DFT results

Calculations on NbRh₂Al₃ [P4/mmm, #123] with PET-OMat-S (machine-learned potential) yield a lowest zone-center optical phonon frequency (negative if imaginary) of 106.7 cm-1.